Calculated properties

Within PBEsol+DMFT, W2Ti [Cmcm] (on the lattice of W2Mo) is found to have an electronic heat capacity coefficient γ of 6.456 mJ/(mol K²).

Within PBEsol+DMFT, WPd7 [Fm-3m] is found to have an electronic heat capacity coefficient γ of 9.608 mJ/(mol K²).

La1 Pt3 Rh2 [Cmmm] was studied in PBEsol+DMFT, where its electronic heat capacity coefficient γ equals 13.674 mJ/(mol K²).

Al2 Ca1 Ni3 [P6/mmm] (at 8 gigapascals) was studied in PBEsol+DMFT, where its electronic heat capacity coefficient γ equals 4.584 mJ/(mol K²).

Within PBEsol+DMFT, C1 La1 Mo2 Si2 [P4/mmm] is found to have an electronic heat capacity coefficient γ of 8.046 mJ/(mol K²).

Within PBEsol+DMFT, Ga1 Pd3 [Pm-3m] is found to have an electronic heat capacity coefficient γ of 7.068 mJ/(mol K²).

Within PBEsol+DMFT, CrFe5Cu2 [I4/mmm] is found to have an electronic heat capacity coefficient γ of 185.28 mJ/(mol K²).

Within PBEsol+DMFT, Hf6 Ni1 Se2 [P-62m] is found to have an electronic heat capacity coefficient γ of 10.872 mJ/(mol K²).

Within PBEsol+DMFT, Mo2 Ni1 Ru1 Si2 [P-4m2] is found to have an electronic heat capacity coefficient γ of 21.630 mJ/(mol K²).

Within PBEsol+DMFT, O2 Sb1 Ti3 [P-3m1] (at 3 gigapascals) is found to have an electronic heat capacity coefficient γ of 17.988 mJ/(mol K²).

Within PBEsol+DMFT, Mn1 P2 Pd1 Y1 [I-4m2] (using the YMnNiP2 cell parameters) is found to have an electronic heat capacity coefficient γ of 11.395 mJ/(mol K²).

The (100) surface of perovskite CaNbO3 (5.6 Å thick layer) was studied in PBEsol+DMFT, where its electronic heat capacity coefficient γ equals 8.175 mJ/(mol K²).